Computed values

We ran PBE+D3(BJ) on zinc-blende MgSe (F-43m) and found that its unit cell volume (Z = 4) is 206.6 Å³. When beta-copper aluminum oxide is calculated with hybrid DFT (HSE06), the volume of the conventional unit cell (Z = 4) is 177.8 Å³. We ran DFT (PBEsol) on InAl4P4As (#44) and found that its unit-cell volume is 436.7 Å³ and its number of formula units Z is 2. When Bi2Pd (#12) is calculated with r2SCAN+D3(BJ)-ATM, the unit-cell volume is 147.6 Å³, the number of formula units Z is 2 and the volume per atom is 24.60 Å³. When Mn4Co3Ni (#42) is calculated with MEAM (force field), the cell volume V is 368.3 Å³ and the number of formula units Z is 4. When Zn4SeS3Br4 (#1) is calculated with PET-MAD-S 1.6+D3(BJ) (machine-learned potential), the cell volume V is 291.8 Å³ and the number of atoms in the cell is 12. We ran optB88-vdW on La3AlC (Pm-3m) and found that its unit cell volume is 142.6 Å³, its number of atoms in the cell is 5 and its volume per atom is 28.53 Å³. When MgAl7 (#166) is calculated with DFT-LDA, the conventional cell volume (hexagonal axes, Z = 3) is 393.8 Å³ and the volume per atom is 16.41 Å³.